Calculated properties

r²SCAN predicts that Ho$_{2}$Ru$_{2}$O$_{7}$ pyrochlore has a per-atom electron population of the occupied Ho(5d) states of 1.1, a holmium 5d band centre (filled states only, valence band top at zero) of -4.75 eV, a per-atom electron population of the occupied Ru(4d) states of 5.8, a ruthenium 4d band centre (filled states only, valence band top at zero) of -3.62 eV, a per-atom electron population of the occupied O(2p) states of 4.9 and an oxygen 2p band centre (filled states only, valence band top at zero) of -4.32 eV. r²SCAN gives Sc$_{2}$NiPt$_{3}$Si$_{4}$ (scandium nickel platinum silicide) (space group P$\bar{4}$m2) a per-atom electron population of the occupied Si(3p) states of 3.0 and a centre of gravity of the occupied Si 3p states with respect to the Fermi energy of -4.38 eV. r²SCAN predicts that Ba$_{2}$SrTaO$_{6}$ (barium strontium tantalum oxide) (space group P2$_{1}$/c) has a per-atom electron population of the occupied Ba(5p) states of 5.9, a centre of gravity of the occupied Ba 5p states with respect to the Fermi energy of -10.56 eV, a per-atom electron population of the occupied Ta(5d) states of 2.4, a centre of gravity of the occupied Ta 5d states with respect to the Fermi energy of -2.96 eV, a per-atom electron population of the occupied O(2p) states of 5.1 and a centre of gravity of the occupied O 2p states with respect to the Fermi energy of -1.54 eV. r²SCAN predicts that ordered Cs$_{0.75}$K$_{0.25}$Pb (space group Cmcm) has a per-atom electron population of the occupied Pb(6p) states of 2.9 and a lead 6p band centre (filled states only, valence band top at zero) of -1.27 eV. r²SCAN gives BaFe2OS2 (space group Pmmn) a per-atom electron population of the occupied Ba(5p) states of 5.9, a barium 5p band centre (filled states only, valence band top at zero) of -13.26 eV, a per-atom electron population of the occupied Fe(3d) states of 6.4, an iron 3d band centre (filled states only, valence band top at zero) of -3.40 eV, a per-atom electron population of the occupied O(2p) states of 5.1 and an oxygen 2p band centre (filled states only, valence band top at zero) of -4.81 eV. r²SCAN predicts that YCoSiN (space group P4/nmm) has a per-atom electron population of the occupied Y(4d) states of 1.7, a centre of gravity of the occupied Y 4d states with respect to the Fermi energy of -3.69 eV, a per-atom electron population of the occupied Co(3d) states of 8.0, a centre of gravity of the occupied Co 3d states with respect to the Fermi energy of -1.93 eV, a per-atom electron population of the occupied Si(3p) states of 2.5 and a centre of gravity of the occupied Si 3p states with respect to the Fermi energy of -4.12 eV. r²SCAN+rVV10 predicts that C$_{5}$H$_{8}$N$_{4}$OS (space group P2$_{1}$/c) has a per-atom electron population of the occupied N(2p) states of 3.8, a nitrogen 2p band centre (filled states only, valence band top at zero) of -5.53 eV, a per-atom electron population of the occupied S(3p) states of 3.9 and a sulfur 3p band centre (filled states only, valence band top at zero) of -3.80 eV. r²SCAN+U predicts that Ni$_{3}$Mn$_{3}$Te$_{2}$O$_{16}$ (space group Cm) has a per-atom electron population of the occupied Ni(3d) states of 8.1, a nickel 3d band centre (filled states only, valence band top at zero) of -3.55 eV, a per-atom electron population of the occupied Mn(3d) states of 4.8, a manganese 3d band centre (filled states only, valence band top at zero) of -4.61 eV, a per-atom electron population of the occupied Te(5s) states of 0.7 and a tellurium 5s band centre (filled states only, valence band top at zero) of -10.74 eV. r²SCAN predicts that Ba$_{2}$Ga$_{3}$Si$_{2}$ (barium gallium silicide) (space group C2/m) has a per-atom electron population of the occupied Ba(5p) states of 5.9, a centre of gravity of the occupied Ba 5p states with respect to the Fermi energy of -13.72 eV, a per-atom electron population of the occupied Ga(4s) states of 1.3, a centre of gravity of the occupied Ga 4s states with respect to the Fermi energy of -6.02 eV, a per-atom electron population of the occupied Ga(4p) states of 2.3 and a centre of gravity of the occupied Ga 4p states with respect to the Fermi energy of -3.11 eV. r²SCAN gives YVFe10Co (space group Imm2) a per-atom electron population of the occupied Co(3d) states of 7.8 and a centre of gravity of the occupied Co 3d states with respect to the Fermi energy of -2.50 eV. r²SCAN gives La$_{2}$Co$_{4}$GaGe$_{3}$ (lanthanum cobalt gallium germanide) (space group P$\bar{4}$m2) a per-atom electron population of the occupied Ge(4p) states of 3.1 and a centre of gravity of the occupied Ge 4p states with respect to the Fermi energy of -3.07 eV. r²SCAN gives BaAu$_{5}$Ge$_{2}$ (barium gold germanide) (space group Immm) a per-atom electron population of the occupied Ge(4p) states of 3.2 and a centre of gravity of the occupied Ge 4p states with respect to the Fermi energy of -3.48 eV. r²SCAN+U gives Na$_{2}$PbUF$_{8}$ (sodium lead uranium fluoride) (space group Pmmm) a per-atom electron population of the occupied U(5f) states of 2.6, a uranium 5f band centre (filled states only, valence band top at zero) of -1.08 eV, a per-atom electron population of the occupied F(2p) states of 5.6 and a fluorine 2p band centre (filled states only, valence band top at zero) of -4.31 eV. r²SCAN+U gives LiInNpCl$_{6}$ (lithium indium neptunium chloride) (space group P$\bar{3}$1c) a per-atom electron population of the occupied Cl(3p) states of 5.4 and a chlorine 3p band centre (filled states only, valence band top at zero) of -2.58 eV. r²SCAN+rVV10 gives GeS$_{2}$ (space group P4$_{2}$/nmc) a per-atom electron population of the occupied Ge(4s) states of 1.2, a germanium 4s band centre (filled states only, valence band top at zero) of -10.37 eV, a per-atom electron population of the occupied Ge(4p) states of 2.2, a per-atom electron population of the occupied S(3p) states of 4.5 and a sulfur 3p band centre (filled states only, valence band top at zero) of -2.83 eV. r²SCAN predicts that the Sc-Pt-Ga compound Sc$_{2}$PtGa$_{3}$ (space group Fmmm) has a per-atom electron population of the occupied Sc(3d) states of 1.8, a centre of gravity of the occupied Sc 3d states with respect to the Fermi energy of -2.30 eV, a per-atom electron population of the occupied Pt(5d) states of 8.9, a centre of gravity of the occupied Pt 5d states with respect to the Fermi energy of -3.82 eV, a per-atom electron population of the occupied Ga(4s) states of 1.1 and a centre of gravity of the occupied Ga 4s states with respect to the Fermi energy of -7.22 eV. r²SCAN gives Ca$_{2}$Rh$_{3}$PtAs$_{4}$ (calcium rhodium platinum arsenide) (space group P$\bar{4}$m2) a per-atom electron population of the occupied As(4p) states of 3.7 and a centre of gravity of the occupied As 4p states with respect to the Fermi energy of -4.33 eV. r²SCAN+rVV10 gives C$_{6}$H$_{8}$Cl$_{2}$CuN$_{4}$ (space group P$\bar{1}$) a per-atom electron population of the occupied Cu(3d) states of 9.3, a copper 3d band centre (filled states only, valence band top at zero) of -2.14 eV, a per-atom electron population of the occupied C(2p) states of 2.9, a carbon 2p band centre (filled states only, valence band top at zero) of -4.95 eV, a per-atom electron population of the occupied N(2p) states of 3.4 and a nitrogen 2p band centre (filled states only, valence band top at zero) of -5.74 eV. r²SCAN predicts that monoclinic Na₃U₂PuN₆ (space group C2/m) has a per-atom electron population of the occupied U(6d) states of 1.9, a uranium 6d band centre (filled states only, valence band top at zero) of -3.76 eV, a per-atom electron population of the occupied U(5f) states of 2.6, a uranium 5f band centre (filled states only, valence band top at zero) of -2.07 eV, a per-atom electron population of the occupied Pu(6d) states of 1.7 and a plutonium 6d band centre (filled states only, valence band top at zero) of -3.34 eV. r²SCAN predicts that Y$_{2}$InB$_{2}$ (yttrium indium boride) (space group Cmmm) has a per-atom electron population of the occupied Y(4d) states of 2.0, a centre of gravity of the occupied Y 4d states with respect to the Fermi energy of -2.30 eV, a per-atom electron population of the occupied In(5s) states of 1.2, a centre of gravity of the occupied In 5s states with respect to the Fermi energy of -5.65 eV, a per-atom electron population of the occupied In(5p) states of 2.2 and a centre of gravity of the occupied In 5p states with respect to the Fermi energy of -2.02 eV. r²SCAN gives CmWN3 (space group Ama2) a per-atom electron population of the occupied N(2p) states of 4.0 and a nitrogen 2p band centre (filled states only, valence band top at zero) of -2.72 eV. r²SCAN gives CuRhSnS4 (space group Imma) a per-atom electron population of the occupied Sn(5p) states of 1.9, a per-atom electron population of the occupied S(3p) states of 4.6 and a sulfur 3p band centre (filled states only, valence band top at zero) of -3.61 eV. r²SCAN+rVV10 gives Mn3Te8 (space group R-3) a per-atom electron population of the occupied Mn(3d) states of 5.4, a centre of gravity of the occupied Mn 3d states with respect to the Fermi energy of -3.63 eV, a per-atom electron population of the occupied Te(5s) states of 1.9, a centre of gravity of the occupied Te 5s states with respect to the Fermi energy of -11.42 eV, a per-atom electron population of the occupied Te(5p) states of 4.4 and a centre of gravity of the occupied Te 5p states with respect to the Fermi energy of -3.05 eV. r²SCAN+rVV10 predicts that C4H9NO3 (space group P212121) has a per-atom electron population of the occupied C(2p) states of 2.6, a carbon 2p band centre (filled states only, valence band top at zero) of -5.02 eV, a per-atom electron population of the occupied H(1s) states of 0.6, a hydrogen 1s band centre (filled states only, valence band top at zero) of -5.66 eV, a per-atom electron population of the occupied O(2p) states of 4.7 and an oxygen 2p band centre (filled states only, valence band top at zero) of -3.03 eV. r²SCAN predicts that Sr$_{2}$Rh$_{4}$GeSb$_{3}$ (space group P$\bar{4}$m2) has a per-atom electron population of the occupied Sb(5s) states of 1.6, a centre of gravity of the occupied Sb 5s states with respect to the Fermi energy of -10.16 eV, a per-atom electron population of the occupied Sb(5p) states of 3.5 and a centre of gravity of the occupied Sb 5p states with respect to the Fermi energy of -3.71 eV. r²SCAN+U predicts that Rb$_{3}$Fe(PO$_{4}$)$_{2}$ (space group C2/m) has a per-atom electron population of the occupied Rb(4p) states of 6.0, a rubidium 4p band centre (filled states only, valence band top at zero) of -9.05 eV, a per-atom electron population of the occupied Fe(3d) states of 5.6, an iron 3d band centre (filled states only, valence band top at zero) of -6.08 eV, a per-atom electron population of the occupied P(3p) states of 1.1 and a phosphorus 3p band centre (filled states only, valence band top at zero) of -4.78 eV. r²SCAN+U gives MgMnInO$_{4}$ (magnesium manganese indium oxide) (space group P4$_{1}$22) a per-atom electron population of the occupied Mn(3d) states of 4.9, a manganese 3d band centre (filled states only, valence band top at zero) of -3.86 eV, a per-atom electron population of the occupied In(5s) states of 0.5, an indium 5s band centre (filled states only, valence band top at zero) of -5.87 eV, a per-atom electron population of the occupied In(5p) states of 0.7 and an indium 5p band centre (filled states only, valence band top at zero) of -4.47 eV. r²SCAN gives the V-Zn compound VZn$_{8}$ (space group I4/mmm) a per-atom electron population of the occupied V(3d) states of 4.3, a centre of gravity of the occupied V 3d states with respect to the Fermi energy of -1.60 eV, a per-atom electron population of the occupied Zn(3d) states of 10 and a centre of gravity of the occupied Zn 3d states with respect to the Fermi energy of -7.91 eV. r²SCAN gives the Sr-Ga-Sn compound Sr$_{3}$Ga$_{2}$Sn$_{2}$ (space group Immm) a per-atom electron population of the occupied Ga(4s) states of 1.2, a centre of gravity of the occupied Ga 4s states with respect to the Fermi energy of -6.83 eV, a per-atom electron population of the occupied Ga(4p) states of 2.6, a centre of gravity of the occupied Ga 4p states with respect to the Fermi energy of -2.67 eV, a per-atom electron population of the occupied Sn(5s) states of 1.5 and a centre of gravity of the occupied Sn 5s states with respect to the Fermi energy of -7.37 eV. r²SCAN gives K2Cd(N3)4 (space group C2/m) a per-atom electron population of the occupied K(3p) states of 6.0, a potassium 3p band centre (filled states only, valence band top at zero) of -12.30 eV, a per-atom electron population of the occupied Cd(4d) states of 10, a cadmium 4d band centre (filled states only, valence band top at zero) of -7.21 eV, a per-atom electron population of the occupied N(2p) states of 3.3 and a nitrogen 2p band centre (filled states only, valence band top at zero) of -4.42 eV. r²SCAN+rVV10 predicts that LaSb$_{3}$ (lanthanum antimonide) (space group Pm$\bar{3}$m) has a per-atom electron population of the occupied La(5d) states of 2.2, a per-atom electron population of the occupied La(4f) states of 0.3, a centre of gravity of the occupied La 4f states with respect to the Fermi energy of -1.28 eV, a per-atom electron population of the occupied Sb(5s) states of 1.7, a centre of gravity of the occupied Sb 5s states with respect to the Fermi energy of -9.15 eV and a per-atom electron population of the occupied Sb(5p) states of 3.2. r²SCAN gives the Y-Rh-Au compound YRhAu$_{2}$ (space group I$\bar{4}$m2) a per-atom electron population of the occupied Y(4d) states of 2.2, a centre of gravity of the occupied Y 4d states with respect to the Fermi energy of -3.02 eV, a per-atom electron population of the occupied Rh(4d) states of 8.6, a centre of gravity of the occupied Rh 4d states with respect to the Fermi energy of -1.49 eV, a per-atom electron population of the occupied Au(5d) states of 9.6 and a centre of gravity of the occupied Au 5d states with respect to the Fermi energy of -4.72 eV.